Compound & Symmetry & System & Theory & Remark & Result \\
\hline
orthorhombic BaAl4O7 & Pnma, no. 62 & oxygen self-interstitial (O_i), defect formation energy minimized over growth conditions & r²SCAN with HSE06 band edges & further charges may be stable & E_form at the VBM (q = 0) 2.43 eV; E_form at the VBM (q = -1) 5.03 eV; E_form at the VBM (q = -2) 7.76 eV \\
trigonal FeRh2O6 & P-31m, no. 162 & - & r²SCAN+U & - & absolute value of eQV_zz/h at the oxygen nucleus 4.18 MHz; highest-frequency O NQR line 1.25 MHz \\
Hf-terminated orthorhombic perovskite-structured SrHfO3(010) with a W(110) overlayer & - & - & r²SCAN+rVV10 & this method failed a lab check: a work of adhesion's change between two substrates & ideal work of separation (W_sep) 1.81 J m-2; effective work of adhesion min(W_sep, 2γ_metal) 1.81 J m-2; contact angle (CA) 122 deg \\
trigonal Y2Au6Zn & P-3m1, no. 164 & - & DFT (r2SCAN) & - & DOS at EF with SOC 0.37 per eV per atom \\
amorphous GeAsSe (atomic ratio Ge:As:Se = 13:15:72) & - & - & r²SCAN+rVV10 & a learned potential made the glass & density 4.238 g/cc; tensile modulus 13.829 GPa; ⟨CN⟩ 2.413; bond length (mean) 2.394 Å; E_form -0.083 eV per atom \\
tetragonal Sr2InGa3Al4 & P-4m2, no. 115 & - & DFT (r2SCAN) & - & electron occupation of the 5s subshell per indium atom 1.1; mean energy of the filled indium 5s states measured from the Fermi level -6.13 eV; electron occupation of the 5p subshell per indium atom 2.3; mean energy of the filled indium 5p states measured from the Fermi level -3.45 eV; electron occupation of the 4s subshell per gallium atom 1.1; mean energy of the filled gallium 4s states measured from the Fermi level -6.80 eV \\
tetragonal La9Ru4In5 & I4/mmm, no. 139 & - & DFT (r2SCAN) & - & La 5d partial density of states at the Fermi level per eV per La atom 0.68; La 4f partial density of states at the Fermi level per eV per La atom 0.078; Ru 4d partial density of states at the Fermi level per eV per Ru atom 0.56; In 5s partial density of states at the Fermi level per eV per In atom 0.018; In 5p partial density of states at the Fermi level per eV per In atom 0.47 \\
NiPt & R-3m & +2.25% biaxial strain in the (10-10) plane & DFT (r2SCAN) & - & lowest optical phonon frequency at Γ (imaginary shown as negative) 120.4 cm⁻¹ \\
trigonal Bi4GeSe7 & P-3m1, no. 164 & - & r²SCAN+rVV10 & - & incompressibility 36 GPa \\
tetragonal SrAg2Sn2 & I4/mmm, no. 139 & - & DFT (r2SCAN) & - & DOS at EF 0.40 per eV per atom \\
cubic Ca2Ru2O7 & Fd-3m, no. 227 & - & DFT (r2SCAN) & - & directionally averaged linear thermal expansion coefficient αL at 100 K 3.0 ppm/K; directionally averaged linear thermal expansion coefficient αL at 200 K 5.7 ppm/K; directionally averaged linear thermal expansion coefficient αL at 300 K 7.2 ppm/K; directionally averaged linear thermal expansion coefficient αL at 400 K 8.0 ppm/K; directionally averaged linear thermal expansion coefficient αL at 500 K 8.5 ppm/K; directionally averaged linear thermal expansion coefficient αL at 700 K 8.9 ppm/K \\
ZnO–Mg0.375Zn0.625O heterointerface on Al0.25Ga0.75N(0001) & - & - & HSE06+SOC & - & conduction-band offset (Mg0.375Zn0.625O minus ZnO) 0.514 eV; computed bandgap of ZnO 2.451 eV; computed bandgap of Mg0.375Zn0.625O 3.324 eV \\